Crystal & Symmetry & Method & Unit-cell volume (8 atoms) [Å³] & Volume per atom [Å³] \\
\hline
2H-CuInO₂ & P6₃/mmc, No. 194 & DFT-PBEsol & 108.3 & 13.54 \\